{"compound": "GaBP2", "space_group": "P-4m2", "method": "optB88-vdW", "lowest ω_opt(Γ) (< 0 if imaginary) [cm-1]": 168.1}
{"compound": "WSiC2", "space_group": "P3m1", "method": "MACE-MPA-0 (machine-learned potential)", "lowest ω_opt(Γ) (< 0 if imaginary) [cm-1]": 145.1}